Simulation summary

compound & space group & functional & result \\
\hline
Ga5 O12 Sc3 & Ia3̄d & r2SCANh & conventional cell volume 1693 Å³; number of atoms in the cell 160 \\
Li1 O6 Te2 Tm1 & R3 & r2SCAN+rVV10 & conventional cell volume (hexagonal axes, 30 atoms) 468.0 Å³ \\
As1 Ca6 N2 Sb1 & Fm3̄m & WC & conventional cell volume (Z = 4) 864.1 Å³; volume per atom 21.60 Å³ \\
Cd1 F1 P1 Zn1 & P6̄m2 & DFT-LDA & conventional cell volume (Z = 1) 70.81 Å³ \\
Be3 Mg1 Po4 & P4̄3m & DFT (PBEsol) & conventional cell volume 219.7 Å³; number of formula units Z 1 \\
Al2 Cd1 O6 Sn1 & P3̄m1 & MACE-MPA-0+D3(BJ) (machine-learned potential) & conventional cell volume (10 atoms) 116.5 Å³ \\
W2AlGeSi2 & P4mm & r2SCAN meta-GGA & conventional cell volume 85.08 Å³; number of atoms in the cell 6 \\
γ-Ni & - & RPBE & conventional cell volume (4 atoms) 44.84 Å³ \\
Ca1 N2 Zr1 & R3̄m & r2SCAN meta-GGA & conventional cell volume (hexagonal axes) 159.4 Å³; number of formula units Z 3 \\
CaGeO₃ perovskite & Pnma & r2SCAN meta-GGA & conventional cell volume (20 atoms) 208.0 Å³ \\
Cd2 F6 K1 Rb1 & Fm3̄m & AM05 & conventional cell volume 699.3 Å³; number of formula units Z 4; volume per atom 17.48 Å³ \\
Au1 Cs2 O4 & I4/mmm & DFT (PBE) & conventional cell volume 277.2 Å³; number of formula units Z 2; volume per atom 19.80 Å³ \\